DFT results

## Rb2HfSeS2 (Cmcm)
r2SCAN+rVV10 results
heat of formation: -1.7 eV/atom

## Be$_2$Ti$_3$Ge$_2$ (Immm)
DFT-r2SCAN results
heat of formation: -0.5 eV/atom

## ottemannite Sn$_2$S$_3$
r2SCAN+rVV10 results
heat of formation: -0.5 eV/atom
measured: formation enthalpy -63 kcal/mol (298 K)

## In$_2$Ge$_2$Te$_7$ (Fd$\bar{3}$m)
LAK results
remark: doubtful: it includes the strain energy of another functional's geometry
heat of formation: 0.2 eV/atom

## SrAu2O2 (I41/amd)
r2SCAN+D4 results
heat of formation: -1.2 eV/atom

## GaAg$_3$ (Pm$\bar{3}$m)
SCAN results
heat of formation: 0.0 eV/atom

## (Fe$_{0.875}$In$_{0.125}$)$_2$O$_3$ (R$\bar{3}$c), random-alloy phase
r2SCAN+U results
heat of formation: -1.7 eV/atom

## chalcopyrite AlLiTe$_2$
DFT-HSE06 results
heat of formation: -0.9 eV/atom

## Y4MgAg3 (Im-3m)
r2SCAN+rVV10 results
heat of formation: -0.2 eV/atom

## Ge$_{0.881}$Ti$_{0.119}$O$_2$ (P4$_2$/mnm), random-alloy phase
DFT-r2SCAN results
heat of formation: -2.0 eV/atom

## Sn$_4$CoMn (I422)
DFT-r2SCAN results
heat of formation: 0.1 eV/atom

## Sn$_6$Au$_3$La$_2$ (Cmcm)
DFT-r2SCAN results
heat of formation: -0.6 eV/atom

## PdRbCsS$_2$ (Imm2)
r2SCAN+rVV10 results
heat of formation: -1.1 eV/atom

## Ca$_4$GdO$_{10}$B$_3$ (Cm)
revPBE+D3 results
heat of formation: -3.0 eV/atom

## Hg$_6$Cd$_2$Sr (Immm)
SOGGA results
remark: doubtful: it includes the strain energy of another functional's geometry
heat of formation: -0.2 eV/atom

## Cs3LiPu2Br9 (P-3m1)
r2SCAN+U results
heat of formation: -2.0 eV/atom